La8Sb4AsSe3 (R-3m)
functional: r²SCAN+rVV10
energy above hull: 12 meV/atom
cohesive energy: 5.37 eV/atom
states at Fermi level: 0.40 per eV per atom
unenhanced Sommerfeld coefficient: 15.0 mJ/(mol K²)
density: 6.28 g/cm³
formation energy with spin-orbit coupling: -1.857 eV/atom

La2AgAu (P21/m, No. 11)
functional: DFT-r2SCAN
energy above hull: 0.0 meV/atom
cohesive energy: 4.12 eV/atom
states at Fermi level: 0.68 per eV per atom
unenhanced Sommerfeld coefficient: 6.44 mJ/(mol K²)
density: 8.58 g/cm³
formation energy with spin-orbit coupling: -0.601 eV/atom

Ti4NbV3Si4 (I-42m, No. 121)
functional: PBEsol+DMFT
electronic heat capacity coefficient γ: 23.92 mJ/(mol K²)

TaMoIr2 (I-4m2, No. 119)
functional: PBEsol+DMFT
electronic heat capacity coefficient γ: 9.452 mJ/(mol K²)

GdRhSi (Pnma)
functional: DFT-r2SCAN
energy above hull: 16 meV/atom
cohesive energy: 5.74 eV/atom
states at Fermi level: 0.46 per eV per atom
unenhanced Sommerfeld coefficient: 3.24 mJ/(mol K²)
density: 8.75 g/cm³

Mg2Zn3Ga3 (Pmmm)
functional: DFT-r2SCAN
energy above hull: 80 meV/atom
cohesive energy: 2.09 eV/atom
states at Fermi level: 0.29 per eV per atom
unenhanced Sommerfeld coefficient: 5.44 mJ/(mol K²)
density: 5.68 g/cm³

NiBi2O6 (P42/mnm, No. 136)
functional: PBEsol+DMFT
electronic heat capacity coefficient γ: 53.532 mJ/(mol K²)

Ga4SbAs3 (P-43m, No. 215)
functional: r²SCAN+rVV10, harmonic
top of the phonon spectrum by r2SCAN: 273 cm⁻¹
vibrational entropy at 298 K by r2SCAN: 269.6 J/(mol K)
most imaginary phonon (negative, or 0 if there is none) by r2SCAN: 0 cm⁻¹
root-mean-square displacement of Sb along one axis at 0 K by r2SCAN: 0.0368 Å
mean frequency of Sb's vibrations by r2SCAN: 143 cm⁻¹
mean force constant of Sb by r2SCAN: 188 N/m

Ru2MnSn (P4/mmm, No. 123)
functional: DFT-r2SCAN
energy above hull: 52 meV/atom
cohesive energy: 4.94 eV/atom
states at Fermi level: 0.46 per eV per atom
unenhanced Sommerfeld coefficient: 4.32 mJ/(mol K²)
density: 10.41 g/cm³
formation energy with spin-orbit coupling: -0.165 eV/atom

Ni2AuZn (Cmmm, No. 65)
functional: PBEsol+DMFT
electronic heat capacity coefficient γ: 7.512 mJ/(mol K²)

amorphous Al2O3–SrO–TiO2 (33.3 mol% Al2O3, 42.7 mol% SrO, 24 mol% TiO2)
functional: r²SCAN+rVV10
remark: a learned potential made the glass
vibrational entropy at 300 K: 2.25 k_B per atom
zero-point energy: 76.1 meV/atom

Ta6FeAlGa (P-6, No. 174)
functional: PBEsol+DMFT
electronic heat capacity coefficient γ: 12.672 mJ/(mol K²)

Nb2Au (I4/mcm)
functional: PBEsol+DMFT
electronic heat capacity coefficient γ: 6.726 mJ/(mol K²)

InGeTe3 (R-3, No. 148)
functional: r²SCAN+rVV10
isochoric heat capacity (50 K): 63.0 J/(mol K)
isochoric heat capacity (100 K): 97.5 J/(mol K)
isochoric heat capacity (200 K): 116.0 J/(mol K)
isochoric heat capacity (298 K): 120.5 J/(mol K)
isochoric heat capacity (600 K): 123.5 J/(mol K)
isochoric heat capacity (1000 K): 124.5 J/(mol K)

K2Ge(IO3)6 (R-3, No. 148)
functional: DFT-r2SCAN
vibrational entropy (50 K): 68 J/(mol K)
vibrational entropy (100 K): 200 J/(mol K)
vibrational entropy (200 K): 446 J/(mol K)
vibrational entropy (298 K): 637 J/(mol K)
vibrational entropy (600 K): 1042 J/(mol K)
vibrational entropy (1000 K): 1369 J/(mol K)

DyPdTl (P-62m, No. 189)
functional: DFT-r2SCAN
remark: 4f levels left out
energy above hull: 0.0 meV/atom
states at Fermi level: 0.76 per eV per atom
unenhanced Sommerfeld coefficient: 5.34 mJ/(mol K²)
density: 11.95 g/cm³
formation energy with spin-orbit coupling: -0.761 eV/atom

BaPtZn2Ga (Imm2, No. 44)
functional: DFT-r2SCAN
energy above hull: 80 meV/atom
cohesive energy: 3.24 eV/atom
states at Fermi level: 0.43 per eV per atom
unenhanced Sommerfeld coefficient: 5.05 mJ/(mol K²)
density: 8.23 g/cm³
formation energy with spin-orbit coupling: -0.522 eV/atom

LaRu2In2C (P4/mmm)
functional: PBEsol+DMFT
electronic heat capacity coefficient γ: 10.278 mJ/(mol K²)

Pd8Au2Ge (C2/m, No. 12)
functional: DFT-r2SCAN
energy above hull: 25 meV/atom
cohesive energy: 4.14 eV/atom
states at Fermi level: 0.60 per eV per atom
unenhanced Sommerfeld coefficient: 15.6 mJ/(mol K²)
density: 12.91 g/cm³
formation energy with spin-orbit coupling: -0.187 eV/atom

MgNbNiIr (F-43m, No. 216)
functional: DFT-r2SCAN
energy above hull: 37 meV/atom
cohesive energy: 5.37 eV/atom
states at Fermi level: 0.08 per eV per atom
unenhanced Sommerfeld coefficient: 0.80 mJ/(mol K²)
density: 10.27 g/cm³
formation energy with spin-orbit coupling: -0.383 eV/atom

IrNi4 (I4/m, No. 87)
functional: PBEsol+DMFT
electronic heat capacity coefficient γ: 37.830 mJ/(mol K²)

Cs4Cu2Cd5S8 (C2, No. 5), temperature: 300
functional: PET-MAD, anharmonic (SCPH), at 300 K, on a structure that the potential relaxed and DFT didn't
volume at 300 K by SCPH in a learned potential: 28.96 Å³ per atom
vibrational entropy at 300 K by SCPH in a learned potential: 806 J/(mol K)

YNi2C2 (Fddd, No. 70)
functional: PBEsol+DMFT
electronic heat capacity coefficient γ: 6.570 mJ/(mol K²)

orthorhombic-I hafnia (HfO2) (Pbca, No. 61)
functional: DFT-r2SCAN
isochoric heat capacity (50 K): 7.8 J/(mol K)
isochoric heat capacity (100 K): 21.9 J/(mol K)
isochoric heat capacity (200 K): 44.1 J/(mol K)
isochoric heat capacity (298 K): 56.4 J/(mol K)
isochoric heat capacity (600 K): 69.0 J/(mol K)
isochoric heat capacity (1000 K): 72.6 J/(mol K)
expt.: HfO2 (phase not stated): heat capacity = 60.25 J/(mol K) (298.15 K)

La3Ta2N6 (I4/mmm, No. 139)
functional: DFT-r2SCAN
vibrational entropy (50 K): 24 J/(mol K)
vibrational entropy (100 K): 84 J/(mol K)
vibrational entropy (200 K): 189 J/(mol K)
vibrational entropy (298 K): 272 J/(mol K)
vibrational entropy (600 K): 442 J/(mol K)
vibrational entropy (1000 K): 576 J/(mol K)

Mg14NiCoO16 (Pmmm, No. 47)
functional: r²SCAN+U
vibrational entropy (50 K): 6 J/(mol K)
vibrational entropy (100 K): 48 J/(mol K)
vibrational entropy (200 K): 243 J/(mol K)
vibrational entropy (298 K): 451 J/(mol K)
vibrational entropy (600 K): 928 J/(mol K)
vibrational entropy (1000 K): 1315 J/(mol K)

SnVGe2 (Pmc21, No. 26)
functional: PBEsol+DMFT
electronic heat capacity coefficient γ: 10.160 mJ/(mol K²)

NbReSi (P-62m, No. 189)
functional: DFT-r2SCAN
energy above hull: 9 meV/atom
cohesive energy: 6.78 eV/atom
states at Fermi level: 0.70 per eV per atom
unenhanced Sommerfeld coefficient: 4.95 mJ/(mol K²)
density: 11.45 g/cm³
formation energy with spin-orbit coupling: -0.541 eV/atom

Cu2NiO3 (Pmmn)
functional: harmonic phonons (r²SCAN, with PBEsol+U's Born charges)
vibrational entropy at 298 K by r2SCAN: 126.0 J/(mol K)
harmonic heat capacity at 298 K by r2SCAN: 121.8 J/(mol K)
highest phonon at Γ without the LO shift by r2SCAN: 542 cm⁻¹
most imaginary phonon (negative, or 0 if there is none) by r2SCAN: 0 cm⁻¹
lowest optical phonon at Γ (negative if imaginary) by r2SCAN: 91 cm⁻¹
mean phonon frequency by r2SCAN: 309 cm⁻¹

fluorite-type PtGa2 (Fm-3m)
functional: DFT-r2SCAN
energy above hull: 0.0 meV/atom
cohesive energy: 4.42 eV/atom
states at Fermi level: 0.36 per eV per atom
unenhanced Sommerfeld coefficient: 2.52 mJ/(mol K²)
density: 10.63 g/cm³
formation energy with spin-orbit coupling: -0.618 eV/atom

WNiIr (Imm2, No. 44)
functional: DFT-r2SCAN
energy above hull: 45 meV/atom
cohesive energy: 6.78 eV/atom
states at Fermi level: 0.62 per eV per atom
unenhanced Sommerfeld coefficient: 4.35 mJ/(mol K²)
density: 17.81 g/cm³
formation energy with spin-orbit coupling: -0.193 eV/atom

Sc2Hf5Zr4 (C2/m)
functional: DFT-r2SCAN
energy above hull: 102 meV/atom
cohesive energy: 5.61 eV/atom
states at Fermi level: 1.48 per eV per atom
unenhanced Sommerfeld coefficient: 38.4 mJ/(mol K²)
density: 8.83 g/cm³
formation energy with spin-orbit coupling: 0.079 eV/atom